Simulation summary

When BaScB2O6 (R-3) (-1% uniaxial strain along [1-100]) is calculated with DFT-LDA, the electronic density of states near the Fermi level (within about 0.2 eV) is 0.492 states/eV per atom.
We ran r2SCAN meta-GGA on tetragonal TaTiCu (No. 129) and found that its electronic density of states near the Fermi level (within about 0.2 eV) is 0.786 states/eV per atom.
We ran r2SCAN meta-GGA on monoclinic Zr$_2$CoGe (No. 11) (+1% biaxial strain in the (010) plane) and found that its electronic density of states near the Fermi level (within about 0.2 eV) is 0.919 states/eV per atom, its E$_{strained}$ − E$_{unstrained}$ is 1.823 meV per atom and its mean in-plane stress (negative in compression) is 1.639 GPa.
We ran SG4 on orthorhombic BaIn(010) (No. 63) (18.7 Å film) (remark: doubtful) and found that its electronic density of states near the Fermi level (within about 0.2 eV) is 0.475 states/eV per atom.
We ran r2SCAN meta-GGA on orthorhombic RbInPo (No. 63) and found that its electronic density of states near the Fermi level (within about 0.2 eV) is 0.080 states/eV per atom.
We ran r²SCAN+SOC on orthorhombic Ta$_3$WSi$_2$ (No. 42) and found that its electronic density of states near the Fermi level (within about 0.2 eV) is 0.636 states/eV per atom.
When orthorhombic Pt$_5$PdGe$_3$ (No. 38) is calculated with r2SCAN meta-GGA, the electronic density of states near the Fermi level (within about 0.2 eV) is 0.246 states/eV per atom.
We ran r2SCAN meta-GGA on monoclinic Nb$_2$NiAs(010) (No. 11) (3.6 Å film) and found that its electronic density of states near the Fermi level (within about 0.2 eV) is 0.831 states/eV per atom.
When cubic Au$_7$Ge (No. 225) is calculated with r2SCAN meta-GGA, the electronic density of states near the Fermi level (within about 0.2 eV) is 0.263 states/eV per atom.
When tetragonal HfTaZr (No. 129) is calculated with r2SCAN meta-GGA, the electronic density of states near the Fermi level (within about 0.2 eV) is 1.625 states/eV per atom.
When ZrV2CuN (P4/mmm) (on the lattice of ZrTi2CuN) is calculated with r²SCAN+SOC, the electronic density of states near the Fermi level (within about 0.2 eV) is 0.711 states/eV per atom.
When Ti$_2$InN MAX phase is calculated with MS2, the electronic density of states near the Fermi level (within about 0.2 eV) is 0.528 states/eV per atom.
When Rh2Pd3 (I4/mmm) (on the lattice of Rh2Ni3) is calculated with r²SCAN+rVV10 (remark: doubtful: the cells may be in different spin or electronic states, so their differences needn't come from the stated change), the electronic density of states near the Fermi level (within about 0.2 eV) is 1.318 states/eV per atom.
We ran DFT-LDA on tetragonal MgNiP (No. 129) and found that its electronic density of states near the Fermi level (within about 0.2 eV) is 0.513 states/eV per atom.
When monoclinic Sn$_5$GeSi$_3$C (No. 8) (-4.5% biaxial strain in the (001) plane, other dimensions held) is calculated with HSE12, the electronic density of states near the Fermi level (within about 0.2 eV) is 0.022 states/eV per atom, the E$_{strained}$ − E$_{unstrained}$ is 59.04 meV per atom and the mean in-plane stress (negative in compression) is -9.394 GPa.
We ran AM05 on cubic NbPt$_3$ (No. 221) and found that its electronic density of states near the Fermi level (within about 0.2 eV) is 1.389 states/eV per atom and its ⟨v$_F$⟩ is 2.466 10⁵ m/s.
When orthorhombic Sr$_2$AuZn$_3$ (No. 44) is calculated with MS-PBEl, the electronic density of states near the Fermi level (within about 0.2 eV) is 0.632 states/eV per atom.
When tetragonal Ta$_2$VRh (No. 123) is calculated with rSCAN, the electronic density of states near the Fermi level (within about 0.2 eV) is 0.818 states/eV per atom and the ⟨v$_F$⟩ is 3.473 10⁵ m/s.
When orthorhombic SrCaPt$_2$Al (No. 44) is calculated with HISS+SOC, the electronic density of states near the Fermi level (within about 0.2 eV) is 0.278 states/eV per atom.
When orthorhombic tantalum monoboride (No. 63) is calculated with SOGGA, the electronic density of states near the Fermi level (within about 0.2 eV) is 0.206 states/eV per atom and the ⟨v$_F$⟩ is 6.761 10⁵ m/s.
We ran WC on orthorhombic ordered Hf$_{0.2}$Zr$_{0.8}$ (No. 71) and found that its electronic density of states near the Fermi level (within about 0.2 eV) is 0.940 states/eV per atom.
We ran r2SCAN meta-GGA on tetragonal Hf$_5$Pt$_3$ (No. 115) (+3% uniaxial strain along [001], other dimensions held) and found that its electronic density of states near the Fermi level (within about 0.2 eV) is 0.683 states/eV per atom, its E$_{strained}$ − E$_{unstrained}$ is 16.33 meV per atom and its applied uniaxial stress (σ > 0 for tension) is 8.795 GPa.
When orthorhombic Nb$_3$B$_4$ (No. 71) (-2.4% biaxial strain in the (100) plane) is calculated with r2SCAN meta-GGA, the electronic density of states near the Fermi level (within about 0.2 eV) is 0.261 states/eV per atom, the E$_{strained}$ − E$_{unstrained}$ is 25.23 meV per atom and the mean in-plane stress (negative in compression) is -16.80 GPa.
We ran DFT-LDA on trigonal IrAgCu$_2$Ga$_4$ (No. 156) and found that its electronic density of states near the Fermi level (within about 0.2 eV) is 0.229 states/eV per atom.